Calculated properties

formula	symmetry	measured	theory	compression modulus [GPa]
rhombohedral Ca<sub>2</sub>LaAg<sub>9</sub>	R-3m, #166	-	r²SCAN	72
monoclinic BiAuO<sub>2</sub>	P2<sub>1</sub>/m, #11	-	r²SCAN	62
body-centered cubic potassium	-	bulk modulus = 3.1 GPa (isothermal, static compression)	rVV10	4
triclinic BaAg<sub>2</sub>SiTeSe<sub>3</sub>	P1, #1	-	r2SCAN+rVV10	36